{"compound": "La6N5S", "space_group": "C2/m, monoclinic", "method": "DFT-r2SCAN", "electron occupation of the 3p subshell per sulfur atom": 4.4, "normalized first moment of the occupied S 3p projected density of states about E_F [eV]": -4.21}
{"compound": "At3CsEu", "space_group": "Cmcm, orthorhombic", "method": "r²SCAN+rVV10", "electron occupation of the 6p subshell per astatine atom": 5.4, "occupied At 6p band center relative to the valence band maximum [eV]": -3.26}
{"compound": "Am3Ga4LaO12", "space_group": "Pm, monoclinic", "method": "DFT-r2SCAN", "electron occupation of the 4p subshell per gallium atom": 0.7, "occupied Ga 4p band center relative to the valence band maximum [eV]": -5.50, "electron occupation of the 6d subshell per americium atom": 1.1, "occupied Am 6d band center relative to the valence band maximum [eV]": -4.50, "electron occupation of the 5f subshell per americium atom": 6.2, "occupied Am 5f band center relative to the valence band maximum [eV]": -0.85}
{"compound": "CaNpO4Rb2", "space_group": "P2/m, monoclinic", "method": "r²SCAN+U", "electron occupation of the 2p subshell per oxygen atom": 5.0, "occupied O 2p band center relative to the valence band maximum [eV]": -2.87}
{"compound": "Ba2Cu3P4", "space_group": "Ibam, orthorhombic", "method": "DFT-r2SCAN", "electron occupation of the 5p subshell per barium atom": 6.0, "normalized first moment of the occupied Ba 5p projected density of states about E_F [eV]": -13.33, "electron occupation of the 3d subshell per copper atom": 9.7, "normalized first moment of the occupied Cu 3d projected density of states about E_F [eV]": -3.20, "electron occupation of the 3p subshell per phosphorus atom": 4.2, "normalized first moment of the occupied P 3p projected density of states about E_F [eV]": -3.52}
{"compound": "C24H20Cl2O2", "space_group": "P-1, triclinic", "method": "r²SCAN+rVV10", "electron occupation of the 3p subshell per chlorine atom": 5.0, "occupied Cl 3p band center relative to the valence band maximum [eV]": -3.40}
{"compound": "CuFeNiTe3", "space_group": "P21/m, monoclinic", "method": "r²SCAN+rVV10", "electron occupation of the 3d subshell per copper atom": 9.7, "normalized first moment of the occupied Cu 3d projected density of states about E_F [eV]": -2.98, "electron occupation of the 3d subshell per nickel atom": 8.9, "normalized first moment of the occupied Ni 3d projected density of states about E_F [eV]": -2.20, "electron occupation of the 3d subshell per iron atom": 6.5, "normalized first moment of the occupied Fe 3d projected density of states about E_F [eV]": -3.52}
{"compound": "Ca2O6VW", "space_group": "I4/m, tetragonal", "method": "r²SCAN+U", "electron occupation of the 3d subshell per vanadium atom": 3.1, "occupied V 3d band center relative to the valence band maximum [eV]": -2.83, "electron occupation of the 5d subshell per tungsten atom": 3.3, "occupied W 5d band center relative to the valence band maximum [eV]": -5.60, "electron occupation of the 2p subshell per oxygen atom": 5.1, "occupied O 2p band center relative to the valence band maximum [eV]": -4.71}
{"compound": "Hf2Rh5Sb", "space_group": "Pbam, orthorhombic", "method": "DFT-r2SCAN", "electron occupation of the 5p subshell per antimony atom": 3.3, "normalized first moment of the occupied Sb 5p projected density of states about E_F [eV]": -5.08}
{"compound": "AlIn3La2Zn4", "space_group": "P-4m2, tetragonal", "method": "DFT-r2SCAN", "electron occupation of the 5s subshell per indium atom": 1.3, "normalized first moment of the occupied In 5s projected density of states about E_F [eV]": -5.97, "electron occupation of the 5p subshell per indium atom": 2.8, "normalized first moment of the occupied In 5p projected density of states about E_F [eV]": -2.53, "electron occupation of the 3p subshell per aluminum atom": 2.5, "normalized first moment of the occupied Al 3p projected density of states about E_F [eV]": -2.88}
{"compound": "BaCdO5Pu", "space_group": "C2/c, monoclinic", "method": "r²SCAN+U", "electron occupation of the 5p subshell per barium atom": 5.9, "occupied Ba 5p band center relative to the valence band maximum [eV]": -10.86, "electron occupation of the 4d subshell per cadmium atom": 9.9, "occupied Cd 4d band center relative to the valence band maximum [eV]": -7.20, "electron occupation of the 6d subshell per plutonium atom": 1.6, "occupied Pu 6d band center relative to the valence band maximum [eV]": -3.42}
{"compound": "AsCdClSe2", "space_group": "C2/m, monoclinic", "method": "r²SCAN+rVV10", "electron occupation of the 4d subshell per cadmium atom": 10, "occupied Cd 4d band center relative to the valence band maximum [eV]": -8.13, "electron occupation of the 4s subshell per arsenic atom": 1.9, "occupied As 4s band center relative to the valence band maximum [eV]": -10.20, "electron occupation of the 4p subshell per arsenic atom": 2.7, "electron occupation of the 4p subshell per selenium atom": 4.5}
{"compound": "Co5Ta", "space_group": "Cmmm, orthorhombic", "method": "DFT-r2SCAN", "electron occupation of the 5d subshell per tantalum atom": 4.2, "normalized first moment of the occupied Ta 5d projected density of states about E_F [eV]": -3.50, "electron occupation of the 3d subshell per cobalt atom": 7.8, "normalized first moment of the occupied Co 3d projected density of states about E_F [eV]": -2.64}
{"compound": "YRh2Ge", "space_group": "I4/mmm", "method": "DFT-r2SCAN", "electron occupation of the 4d subshell per yttrium atom": 2.2, "normalized first moment of the occupied Y 4d projected density of states about E_F [eV]": -3.21, "electron occupation of the 4d subshell per rhodium atom": 8.4, "normalized first moment of the occupied Rh 4d projected density of states about E_F [eV]": -2.65, "electron occupation of the 4s subshell per germanium atom": 1.4, "normalized first moment of the occupied Ge 4s projected density of states about E_F [eV]": -9.37}
{"compound": "AgNi2Zn3", "space_group": "P4/mmm, tetragonal", "method": "DFT-r2SCAN", "electron occupation of the 3d subshell per nickel atom": 9.1, "normalized first moment of the occupied Ni 3d projected density of states about E_F [eV]": -1.88, "electron occupation of the 4d subshell per silver atom": 9.9, "normalized first moment of the occupied Ag 4d projected density of states about E_F [eV]": -5.41, "electron occupation of the 3d subshell per zinc atom": 10, "normalized first moment of the occupied Zn 3d projected density of states about E_F [eV]": -7.59}
{"compound": "ThCr2Si2-type As2Rh2Sr", "method": "DFT-r2SCAN", "electron occupation of the 4d subshell per rhodium atom": 8.2, "normalized first moment of the occupied Rh 4d projected density of states about E_F [eV]": -3.38, "electron occupation of the 4s subshell per arsenic atom": 1.7, "normalized first moment of the occupied As 4s projected density of states about E_F [eV]": -12.08, "electron occupation of the 4p subshell per arsenic atom": 3.8, "normalized first moment of the occupied As 4p projected density of states about E_F [eV]": -4.38}
{"compound": "Rh7Y", "space_group": "Fm-3m, cubic", "method": "DFT-r2SCAN", "electron occupation of the 4d subshell per yttrium atom": 2.3, "normalized first moment of the occupied Y 4d projected density of states about E_F [eV]": -3.24, "electron occupation of the 4d subshell per rhodium atom": 8.2, "normalized first moment of the occupied Rh 4d projected density of states about E_F [eV]": -2.71}
{"compound": "BiPr2Rb3S6", "space_group": "C2/m, monoclinic", "method": "r²SCAN+rVV10", "electron occupation of the 4p subshell per rubidium atom": 6.0, "occupied Rb 4p band center relative to the valence band maximum [eV]": -10.06, "electron occupation of the 5d subshell per praseodymium atom": 1.8, "electron occupation of the 6s subshell per bismuth atom": 2.0, "occupied Bi 6s band center relative to the valence band maximum [eV]": -9.37, "electron occupation of the 6p subshell per bismuth atom": 2.1}
{"compound": "Au13Ga5", "space_group": "Pm", "method": "DFT-r2SCAN", "electron occupation of the 5d subshell per gold atom": 9.7, "normalized first moment of the occupied Au 5d projected density of states about E_F [eV]": -4.86, "electron occupation of the 4s subshell per gallium atom": 1.3, "normalized first moment of the occupied Ga 4s projected density of states about E_F [eV]": -6.93, "electron occupation of the 4p subshell per gallium atom": 2.4, "normalized first moment of the occupied Ga 4p projected density of states about E_F [eV]": -4.60}
{"compound": "AsGa2Pd6", "space_group": "P-62m, hexagonal", "method": "DFT-r2SCAN", "electron occupation of the 4s subshell per arsenic atom": 1.6, "normalized first moment of the occupied As 4s projected density of states about E_F [eV]": -12.09, "electron occupation of the 4p subshell per arsenic atom": 3.4, "normalized first moment of the occupied As 4p projected density of states about E_F [eV]": -4.94}
{"compound": "Ac2O7Pa2", "space_group": "Fd-3m, cubic", "method": "DFT-r2SCAN", "electron occupation of the 6d subshell per actinium atom": 1.0, "occupied Ac 6d band center relative to the valence band maximum [eV]": -5.76, "electron occupation of the 5f subshell per actinium atom": 0.4, "occupied Ac 5f band center relative to the valence band maximum [eV]": -4.98, "electron occupation of the 6d subshell per protactinium atom": 1.6, "occupied Pa 6d band center relative to the valence band maximum [eV]": -5.74}
{"compound": "C14H8CuN6O2", "space_group": "P-1, triclinic", "method": "r²SCAN+rVV10", "electron occupation of the 2p subshell per nitrogen atom": 3.2, "occupied N 2p band center relative to the valence band maximum [eV]": -5.32, "electron occupation of the 1s subshell per hydrogen atom": 0.6, "occupied H 1s band center relative to the valence band maximum [eV]": -6.63}
{"compound": "Cl4F2K2Pd", "space_group": "I4/mmm, tetragonal", "method": "DFT-r2SCAN", "electron occupation of the 3p subshell per potassium atom": 6.0, "occupied K 3p band center relative to the valence band maximum [eV]": -11.31, "electron occupation of the 4d subshell per palladium atom": 8.0, "occupied Pd 4d band center relative to the valence band maximum [eV]": -3.44, "electron occupation of the 3p subshell per chlorine atom": 5.4, "occupied Cl 3p band center relative to the valence band maximum [eV]": -1.54}
{"compound": "Br2Ce2Cl3", "space_group": "C2/m, monoclinic", "method": "r²SCAN+U", "electron occupation of the 5d subshell per cerium atom": 1.2, "occupied Ce 5d band center relative to the valence band maximum [eV]": -5.60, "electron occupation of the 4f subshell per cerium atom": 1.4, "occupied Ce 4f band center relative to the valence band maximum [eV]": -0.77, "electron occupation of the 4p subshell per bromine atom": 5.4, "occupied Br 4p band center relative to the valence band maximum [eV]": -4.79}
{"compound": "Li3PaHf2Se6", "space_group": "C2/m", "method": "DFT-r2SCAN", "electron occupation of the 6d subshell per protactinium atom": 2.7, "electron occupation of the 5f subshell per protactinium atom": 1.9, "normalized first moment of the occupied Pa 5f projected density of states about E_F [eV]": -1.21, "electron occupation of the 5d subshell per hafnium atom": 2.9, "electron occupation of the 4p subshell per selenium atom": 4.7, "normalized first moment of the occupied Se 4p projected density of states about E_F [eV]": -4.25}
{"compound": "CGa2Ti6", "space_group": "P4/mmm, tetragonal", "method": "DFT-r2SCAN", "electron occupation of the 2p subshell per carbon atom": 3.4, "normalized first moment of the occupied C 2p projected density of states about E_F [eV]": -3.88}
{"compound": "F9Mg2Tl3Zn", "space_group": "P-3m1, trigonal", "method": "DFT-r2SCAN", "electron occupation of the 2p subshell per fluorine atom": 5.7, "occupied F 2p band center relative to the valence band maximum [eV]": -3.26}
{"compound": "As4Ni4Ti2Zr", "space_group": "Pm, monoclinic", "method": "DFT-r2SCAN", "electron occupation of the 4d subshell per zirconium atom": 3.2, "normalized first moment of the occupied Zr 4d projected density of states about E_F [eV]": -3.18, "electron occupation of the 3d subshell per titanium atom": 3.0, "normalized first moment of the occupied Ti 3d projected density of states about E_F [eV]": -2.35, "electron occupation of the 3d subshell per nickel atom": 8.9, "normalized first moment of the occupied Ni 3d projected density of states about E_F [eV]": -2.37}
{"compound": "GaRu2Sc4Sn", "space_group": "R-3m, rhombohedral", "method": "DFT-r2SCAN", "electron occupation of the 3d subshell per scandium atom": 1.9, "normalized first moment of the occupied Sc 3d projected density of states about E_F [eV]": -2.09, "electron occupation of the 4d subshell per ruthenium atom": 7.5, "normalized first moment of the occupied Ru 4d projected density of states about E_F [eV]": -2.12, "electron occupation of the 4s subshell per gallium atom": 1.2, "normalized first moment of the occupied Ga 4s projected density of states about E_F [eV]": -6.95}
{"compound": "C11H11ClN2O6S", "space_group": "P-1, triclinic", "method": "r²SCAN+rVV10", "electron occupation of the 2p subshell per nitrogen atom": 3.6, "occupied N 2p band center relative to the valence band maximum [eV]": -6.06, "electron occupation of the 3p subshell per sulfur atom": 1.5, "occupied S 3p band center relative to the valence band maximum [eV]": -7.36, "electron occupation of the 3p subshell per chlorine atom": 1.4, "occupied Cl 3p band center relative to the valence band maximum [eV]": -7.62}
{"compound": "FeC4O4·2H2O", "space_group": "R-3, rhombohedral", "method": "r²SCAN+U+rVV10", "electron occupation of the 2p subshell per oxygen atom": 4.9, "occupied O 2p band center relative to the valence band maximum [eV]": -5.77}
{"compound": "Ag2Br8MoTl", "space_group": "P-1, triclinic", "method": "r²SCAN+U+rVV10", "electron occupation of the 6s subshell per thallium atom": 1.2, "occupied Tl 6s band center relative to the valence band maximum [eV]": -6.66, "electron occupation of the 6p subshell per thallium atom": 1.4, "electron occupation of the 4d subshell per silver atom": 9.9, "occupied Ag 4d band center relative to the valence band maximum [eV]": -2.18, "electron occupation of the 4d subshell per molybdenum atom": 4.6}